{"formula": "cubic La4Sb3H3", "sg": "I-43d", "xc": "r2SCAN", "unit-cell volume [Å³]": 928.8, "number of formula units Z": 4}
{"formula": "monoclinic SnHfS4", "sg": "Cm", "xc": "r²SCAN+D3(BJ)", "unit cell volume [Å³]": 274.0, "number of atoms in the cell": 12, "volume per atom [Å³]": 22.84}
{"formula": "monoclinic W3TiO8", "sg": "P2/m", "xc": "rVV10", "unit cell volume (12 atoms) [Å³]": 135.8}
{"formula": "Cd5S4Te", "sg": "I4/m", "xc": "LDA", "cell volume [Å³]": 419.1, "number of formula units Z": 2, "volume per atom [Å³]": 20.95}
{"formula": "tetragonal CdNaRbTe2", "sg": "I-4m2", "xc": "vdW-DF-cx", "conventional cell volume [Å³]": 341.2, "number of formula units Z": 2, "volume per atom [Å³]": 34.12}
{"formula": "triclinic calcium pyrovanadate", "sg": "P-1", "xc": "PET-OMat-S (machine-learned potential)", "unit cell volume (22 atoms) [Å³]": 304.2}
{"formula": "tetragonal AgLaSb2", "sg": "P4/nmm", "xc": "optB88-vdW", "cell volume [Å³]": 221.4, "number of atoms in the cell": 8}
{"formula": "triclinic C13H23N3O3", "sg": "P1", "xc": "r²SCAN+rVV10", "volume of the unit cell (42 atoms) [Å³]": 344.8}
{"formula": "rock-salt scandium nitride", "xc": "LDA", "unit cell volume (Z = 4) [Å³]": 87.26}
{"formula": "matlockite-type bismuth oxychloride", "xc": "SevenNet-l3i5+D3(BJ) (machine-learned potential)", "unit cell volume (6 atoms) [Å³]": 111.4}
{"formula": "NaAgC2", "sg": "P4/mmm", "xc": "LDA", "cell volume [Å³]": 68.02, "number of formula units Z": 1, "volume per atom [Å³]": 17.00}
{"formula": "beta-Ge3N4", "sg": "P63/m", "xc": "HSE06", "volume of the unit cell (14 atoms) [Å³]": 171.5}